Computed values

r2SCAN+rVV10 with HSE06 band edges gives orthorhombic BaCO3(001) on top of hexagonal Ba4Ta2O9(0001) a valence band step from Ba4Ta2O9 to BaCO3 of -0.93 eV and a conduction band step from Ba4Ta2O9 to BaCO3 of -0.26 eV.
r2SCAN+rVV10 with HSE06 band edges gives cubic HfO2(110) on top of cubic InAs(110) a valence band step from InAs to HfO2 of -2.71 eV and a conduction band step from InAs to HfO2 of 2.43 eV.
r2SCAN+rVV10 with HSE06 band edges gives monoclinic Al2O3(100) on top of cubic LiBr(110) a valence band step from LiBr to Al2O3 of -0.39 eV and a conduction band step from LiBr to Al2O3 of 0.11 eV.
r2SCAN+rVV10 with HSE06 band edges predicts that rhombohedral SrCN2(01-12) on top of trigonal MgBr2(0001) has a valence band step from MgBr2 to SrCN2 of 2.72 eV and a conduction band step from MgBr2 to SrCN2 of 1.67 eV.